Compound	Symmetry	Case	Functional	Remark	Result
amorphous O66.67Si33.33	-	Co_i defect, mean over sites	r²SCAN	the same calculation in HSE06 failed its lab check; a learned potential made the glass	(2+/1+) defect level above the top of the valence band 1.32 eV; (1+/0) defect level above the top of the valence band 4.37 eV
c-BN(110) deposited on PdS(101)	-	-	r2SCAN+rVV10	-	separation work 1.02 J/m^2; smallest cross-interface atomic separation 1.97 Å; interface dipole potential step ΔV 0.51 eV
Hf3InN	Cmcm	-	r²SCAN	-	magnetization M 0.00 Bohr magnetons per atom
GeNi2SbZr2(110) surface	I-42d	4.2 Å film	HSE	-	density of states N(E) averaged over approximately EF ± 0.2 eV 0.830 states/eV per atom